DFT results

C₈H₇ClO [P2₁2₁2₁] was studied in r2SCAN+rVV10, where its first-neighbor distance r(C–H) equals 1.08 Å, its first-neighbor distance r(C–O) equals 1.23 Å, its shortest C–C bond length equals 1.38 Å and its first-neighbor distance r(C–Cl) equals 1.73 Å.
VFe3As4 [Pm] was studied in r2SCAN meta-GGA, where its first-neighbor distance r(Fe–As) equals 2.36 Å and its first-neighbor distance r(V–As) equals 2.44 Å.
Within r2SCAN meta-GGA, K2TcO4 [C2/m] is found to have a first-neighbor distance r(Tc–O) of 1.77 Å and a first-neighbor distance r(K–O) of 2.70 Å.
Within r2SCAN+rVV10, Rb4BeSb2 [R-3m] is found to have a first-neighbor distance r(Be–Sb) of 2.27 Å, a first-neighbor distance r(Rb–Sb) of 3.66 Å and a first-neighbor distance r(Rb–Be) of 3.68 Å.
SrCu₂P₄ [Fddd] was studied in r2SCAN meta-GGA, where its shortest P–P bond length equals 2.17 Å, its first-neighbor distance r(Cu–P) equals 2.30 Å and its first-neighbor distance r(Sr–P) equals 3.12 Å.
Sr(OH)At [Pnma] was studied in r2SCAN meta-GGA, where its first-neighbor distance r(O–H) equals 0.96 Å, its first-neighbor distance r(Sr–O) equals 2.46 Å and its first-neighbor distance r(H–At) equals 3.16 Å.
CaCu₃O(PO₄)₃ [P2₁/m] was studied in r2SCAN meta-GGA, where its first-neighbor distance r(P–O) equals 1.51 Å, its first-neighbor distance r(Cu–O) equals 1.88 Å and its first-neighbor distance r(Ca–O) equals 2.39 Å.
Within r2SCAN meta-GGA, CuCm2(SO4)2(TeO3)2 [P-1] is found to have a first-neighbor distance r(S–O) of 1.46 Å, a first-neighbor distance r(Te–O) of 1.89 Å, a first-neighbor distance r(Cu–O) of 1.94 Å and a minimum Cm–O interatomic distance of 2.36 Å.
Within r2SCAN+U, MgCoF₄ [I4̄2m] is found to have a first-neighbor distance r(Mg–F) of 1.97 Å and a first-neighbor distance r(Co–F) of 2.02 Å.
Within r2SCAN meta-GGA, BaNiN [Pnma] is found to have a first-neighbor distance r(Ni–N) of 1.75 Å and a first-neighbor distance r(Ba–N) of 2.76 Å.
Zr3Au2In [P4/mmm] was studied in r2SCAN meta-GGA, where its first-neighbor distance r(Zr–Au) equals 2.98 Å and its shortest In–In bond length equals 3.13 Å.
Within r2SCAN meta-GGA, Rb₂CrH₅ [P4/mmm] is found to have a first-neighbor distance r(Cr–H) of 1.74 Å and a first-neighbor distance r(Rb–H) of 2.92 Å.
LiCSO3F3 [P21/c] was studied in r2SCAN+rVV10, where its first-neighbor distance r(C–F) equals 1.33 Å, its first-neighbor distance r(S–O) equals 1.44 Å and its first-neighbor distance r(Li–O) equals 1.86 Å.
MgNiRh₂B [P4/mmm] was studied in r2SCAN meta-GGA, where its first-neighbor distance r(Ni–B) equals 1.92 Å, its first-neighbor distance r(Rh–B) equals 2.04 Å and its first-neighbor distance r(Mg–Rh) equals 2.80 Å.
Within r2SCAN meta-GGA, AgGa6Sn [P-1] is found to have a first-neighbor distance r(Ag–Ga) of 2.65 Å, a shortest Ga–Ga bond length of 2.71 Å and a first-neighbor distance r(Ga–Sn) of 2.87 Å.
Mo2Co3Ir3 [Pm] was studied in r2SCAN meta-GGA, where its first-neighbor distance r(Mo–Ir) equals 2.57 Å, its shortest Co–Co bond length equals 2.58 Å and its first-neighbor distance r(Co–Ir) equals 2.58 Å.
Au₂VBr₆ [C2/c] was studied in r2SCAN+U+rVV10, where its first-neighbor distance r(V–Br) equals 2.36 Å and its first-neighbor distance r(Au–Br) equals 2.44 Å.
K₂LaBiO₄ [P2/m] was studied in r2SCAN meta-GGA, where its first-neighbor distance r(Bi–O) equals 2.42 Å, its first-neighbor distance r(La–O) equals 2.44 Å and its first-neighbor distance r(K–O) equals 2.80 Å.
Within r2SCAN meta-GGA, CsMgPdF₅ [Imma] is found to have a first-neighbor distance r(Pd–F) of 1.97 Å, a first-neighbor distance r(Mg–F) of 1.99 Å and a first-neighbor distance r(Cs–F) of 2.96 Å.
Within r2SCAN meta-GGA, LaRhP [P2₁3] is found to have a first-neighbor distance r(Rh–P) of 2.31 Å and a first-neighbor distance r(La–P) of 2.99 Å.
Within r2SCAN meta-GGA, Ta₃PdAg [I4mm] is found to have a first-neighbor distance r(Ta–Pd) of 2.75 Å, a first-neighbor distance r(Pd–Ag) of 2.81 Å and a shortest Ta–Ta bond length of 2.81 Å.
ordered HfTe₁.₅S₀.₅ [C2/m] was studied in r2SCAN+rVV10, where its first-neighbor distance r(Hf–S) equals 2.53 Å and its first-neighbor distance r(Hf–Te) equals 2.85 Å.
Within r2SCAN+rVV10, CsNaTiS₃ [C2/c] is found to have a first-neighbor distance r(Ti–S) of 2.19 Å, a first-neighbor distance r(Na–S) of 2.73 Å and a first-neighbor distance r(Cs–S) of 3.42 Å.
Sc₂ZrSn [P4/mmm] was studied in r2SCAN meta-GGA, where its first-neighbor distance r(Sc–Sn) equals 3.18 Å and its first-neighbor distance r(Sc–Zr) equals 3.18 Å.
Bi₂SeS₂ [Immm] was studied in r2SCAN+rVV10, where its first-neighbor distance r(Bi–S) equals 2.80 Å and its first-neighbor distance r(Bi–Se) equals 2.92 Å.
Within r2SCAN meta-GGA, Li₄PtHgGe₂ [P4̄m2] is found to have a first-neighbor distance r(Li–Ge) of 2.58 Å, a first-neighbor distance r(Pt–Ge) of 2.58 Å, a shortest Li–Li bond length of 2.63 Å and a first-neighbor distance r(Li–Hg) of 2.75 Å.
Within r2SCAN meta-GGA, AgGa₇Al₃ [P3m1] is found to have a first-neighbor distance r(Ga–Al) of 2.66 Å and a first-neighbor distance r(Ag–Al) of 2.73 Å.
Within r2SCAN meta-GGA, RuAg₂Zn₅ [I4/mmm] is found to have a first-neighbor distance r(Ru–Zn) of 2.64 Å, a shortest Zn–Zn bond length of 2.64 Å and a first-neighbor distance r(Ag–Zn) of 2.71 Å.
Within r2SCAN+rVV10, Y₅SiTe₄ [I4/m] is found to have a first-neighbor distance r(Y–Si) of 2.79 Å and a first-neighbor distance r(Y–Te) of 3.05 Å.
Within r2SCAN+rVV10, C₁₄H₁₅AlBCl₄NO₂ [P1̄] is found to have a first-neighbor distance r(N–H) of 1.03 Å, a first-neighbor distance r(H–C) of 1.08 Å, a first-neighbor distance r(C–O) of 1.37 Å, a shortest C–C bond length of 1.38 Å, a first-neighbor distance r(B–O) of 1.39 Å and a first-neighbor distance r(Al–Cl) of 2.14 Å.
quaternary Heusler MnFeNiGa [F4̄3m] was studied in r2SCAN meta-GGA, where its first-neighbor distance r(Fe–Ga) equals 2.51 Å and its first-neighbor distance r(Mn–Ni) equals 2.51 Å.
Within r2SCAN+rVV10, Fr4I3Cl [Cmmm] is found to have a first-neighbor distance r(Fr–Cl) of 3.64 Å and a first-neighbor distance r(Fr–I) of 3.82 Å.